First-principles data

When HfNiGe₂ (hafnium nickel germanide) in P4/nmm, No. 129 is calculated with r2SCAN, the mean Bader charge (Hf) is 1.62 e, the mean Bader charge (Ni) is -0.35 e and the mean Bader charge (Ge) is -0.63 e. When a neutral Bi vacancy in NaSc2BiO6 in R3 (40-atom cell, from the pure elements) is calculated with SevenNet-0 (machine-learned potential), the defect formation energy is 8.40 eV. We ran r2SCAN on ZrNbO₄ (zirconium niobium oxide) in P-1, No. 2 and found that its volume is 11.4 Å³ per atom. When GaB3Sb2As2 in Cm (-2% uniaxial strain along [010]) is calculated with HSE06 (remark: doubtful: so small a gap may close between the k-points), the calculated band gap is 0.05 eV. We ran r²SCAN+rVV10 on RbGe2Br5 in Cmcm and found that its calculated least direct gap is 1.78 eV. When Sr₃AuIn₃Ge₂ (strontium gold indium germanide) in P-62m, No. 189 is calculated with r2SCAN, the plasma frequency is 2.77 eV, the rms Fermi velocity is 6.02 ×10⁵ m/s, the resistivity times mean free path is 40.2 ×10⁻¹⁶ Ω m², the lowest plasma frequency is 2.53 eV, the highest plasma frequency is 3.19 eV and the resistivity times mean free path along best axis is 30.0 ×10⁻¹⁶ Ω m². We ran r2SCAN on PtNb₄S₈ (platinum niobium sulfide) in P6₃/mmc, No. 194 and found that its bulk modulus is 92 GPa. When ScTaO4 in P21/c is calculated with PBEsol (remark: without LO-TO splitting), the top optical phonon is 853 cm⁻¹. We ran r²SCAN+rVV10 on AlHfKN₄Si in P2₁/m, No. 11 and found that its net moment is 0.00 μB per atom. We ran r2SCAN on F₂GdSe₂Y in P4mm, No. 99 and found that its mean electron mass is 0.45 electron masses. We ran r²SCAN+U on V₂O₅ (vanadium pentoxide) in P4₂/mbc, No. 135 and found that its net moment is 0.00 μB per atom. We ran PBEsol on CoAgInBi in Pmn21 and found that its volume is 19.8 Å³ per atom. We ran r2SCAN on AsCa₃Cl₃ in Pm-3m, No. 221 and found that its shear modulus is 28 GPa and its Young's modulus is 69 GPa. When a dilute B-on-Si substitution in α-Si₄Zr₅ is calculated with r2SCAN, the heat of solution at saturation is 1.45 eV and the change of volume is -7.8 Å³ per solute atom. We ran r2SCAN on the Y-Sc-W compound YScW₄ in F-43m, No. 216 and found that its energy of formation is 0.16 eV per atom. We ran r2SCAN on La2RhPd3Ge4 in P-4m2 and found that its mean Bader basin volume (La) is 21.4 Å³, its mean Bader basin volume (Rh) is 20.0 Å³, its mean Bader basin volume (Pd) is 20.0 Å³ and its mean Bader basin volume (Ge) is 17.4 Å³. We ran r2SCAN on Y2MgPd4Ga3 in P-4m2 and found that its unscreened plasma energy of free electrons is 4.52 eV, its least unscreened plasma energy over polarisations is 4.23 eV, its lowest plasmon is 12.92 eV, its plasmonic quality −ε1/ε2 at 633 nm is 0.94, its sunlight absorbed by an opaque piece is 33 % and its daylight through a 10 nm film is 44 %. When YRh₃O₆ (yttrium rhodium oxide) in Cmmm, No. 65 is calculated with r2SCAN, the nearest neighbours (Rh–O) is 1.95 Å and the nearest neighbours (Y–O) is 2.25 Å. When Ti2VFe3 in P4/mmm is calculated with r2SCAN, the nearest neighbours (V–Fe) is 2.54 Å and the nearest neighbours (Ti–Fe) is 2.58 Å. We ran MACE-MPA-0 (machine-learned potential) on Sr₂PdPtSb₂ (strontium palladium platinum antimonide) in Pc, No. 7 (on the lattice of Sr2PdPtAs2) (remark: without LO-TO splitting) and found that its top optical phonon is 246 cm⁻¹. We ran r²SCAN with HSE06 band edges on a Ga self-interstitial in alpha-Ga₄GeO₈ (remark: further charges may be stable) and found that its zero phonon line (hole capture at charge +1) is 2.76 eV, its relaxation energy (hole capture at charge +1) is 1.20 eV, its emission peak if radiative (hole capture at charge +1) is 1.56 eV and its emission width at 300 K (hole capture at charge +1) is 0.67 eV. When CaTi2SnO6 in Amm2 is calculated with HSE06, the least vertical distance from the electrons' band to the next, near its edge, in HSE06, up to 5 eV is 1.05 eV. We ran r2SCAN on Ca₂NbPt₄Ge₃ (calcium niobium platinum germanide) in P-4m2, No. 115 and found that its plasma frequency is 2.45 eV, its rms Fermi velocity is 2.45 ×10⁵ m/s, its resistivity times mean free path is 22.3 ×10⁻¹⁶ Ω m², its lowest plasma frequency is 2.20 eV, its highest plasma frequency is 2.56 eV and its resistivity times mean free path along best axis is 20.2 ×10⁻¹⁶ Ω m². When Pm on Bi's site in Bi4Ge3O12 in I-43d (in the growth that favours it most) is calculated with r²SCAN with HSE06 band edges, the formation energy with Fermi level in mid gap is 0.31 eV. We ran isotropic Eliashberg theory in r²SCAN on CaTi2Rh3 in P4/mmm and found that its superconducting temperature by isotropic Eliashberg theory in r2SCAN, with any correction for spin-orbit coupling is 0.0 K. When cubic AlP(100) on top of cubic ZnS(100), fit 2 is calculated with HSE06 (remark: this method missed its lab check), the conduction offset (film less substrate) is -0.83 eV. When B2 CoFe in Pm-3m, No. 221 is calculated with r2SCAN, the vibrational free energy (50 K) is 43 meV/atom, the vibrational free energy (100 K) is 42 meV/atom, the vibrational free energy (200 K) is 32 meV/atom, the vibrational free energy (298 K) is 11 meV/atom, the vibrational free energy (600 K) is -92 meV/atom and the vibrational free energy (1000 K) is -288 meV/atom. When BaNbO₃ (barium niobium oxide) in P6₃/mmc, No. 194 is calculated with r2SCAN, the electron density of states mass is 1.8 m_e, the effective density of conduction states at 300 K is 6.1e+19 per cm³, the distance to the next conduction band is 0.00 eV, the hole mass is 0.74 m_e, the hole density of states mass is 1.3 m_e and the effective density of valence states at 300 K is 3.8e+19 per cm³. We ran r²SCAN+U shifted to the HSE06 gap on Mn₂UNpO₈ (manganese uranium neptunium oxide) in Cmmm, No. 65 and found that its refractive index at long wavelengths is 2.54, its electronic permittivity is 6.45, its refractive index at 589 nm is 2.56, its birefringence at long wavelengths is 0.069, its birefringence at 589 nm is 1.780 and its onset of direct absorption at 1 per μm is 1.37 eV. We ran r2SCAN on LiCe2AgO2Te2 in P-4m2 and found that its nearest neighbours (Ce–O) is 2.39 Å, its nearest neighbours (Ag–Te) is 2.82 Å and its nearest neighbours (Li–Te) is 2.82 Å. When Mg₂O₃Te₂Zn₃ in P1, No. 1 is calculated with MACE-MPA-0 (machine-learned potential), the volume is 17.9 Å³ per atom. When Cs₂GeHgS₄ in C2, No. 5 is calculated with r²SCAN+rVV10, the volume is 30.3 Å³ per atom.